Crystal & Space group & Case & Method & Result \\
\hline
CoNiP$_4$O$_{12}$ & C2/c, #15 & - & r2SCAN+U & net magnetic moment μ 0.00 μ_B/atom \\
ZrNiSb (zirconium nickel antimonide) & P$\bar{6}$m2, #187 & - & DFT-r2SCAN & Drude plasma energy ħΩ_p 3.92 eV; root-mean-square Fermi velocity 3.79 ×10⁵ m/s; interconnect figure of merit ρλ 12.9 ×10⁻¹⁶ Ω m²; lowest plasma frequency ω$_p$ 3.71 eV; ħω_p (max) 4.32 eV; best-axis ρλ 9.90 ×10⁻¹⁶ Ω m² \\
CaY6Se8 & Fm-3m & - & r2SCAN+rVV10 & interband part of Im ε(ω) at a photon energy of 3 eV 0.33; interband part of Im ε(ω) at a photon energy of 5 eV 7.0 \\
Ga$_4$PBiSb$_2$ & Pmm2, #25 & - & HISS+SOC & volume per atom 26.6 Å³/atom \\
Ba$_2$MgAu$_4$Ge$_3$ (barium magnesium gold germanide) & P$\bar{4}$m2, #115 & - & DFT-r2SCAN & lightness (L*) 79; colour parameter a* -4; b* value 5; chroma (C*$_{ab}$) 7 \\
C40H26Br2 & C2 & - & r2SCAN+rVV10 & Bader volume averaged over C sites 10.8 Å^3; Bader volume averaged over H sites 6.8 Å^3; Bader volume averaged over Br sites 35.6 Å^3 \\
BaSr3Zr4O12 & P4/mmm & - & r2SCANh & formation energy per atom -3.58 eV per atom \\
BaMg$_3$TiN$_4$ (barium magnesium titanium nitride) & Cm, #8 & absolute temperature 300 K & DFT-r2SCAN & median MFP of heat-carrying phonons 28 nm; median velocity of the phonons responsible for heat conduction 3.1 km/s; thermal-conductivity-weighted median phonon lifetime 11 ps \\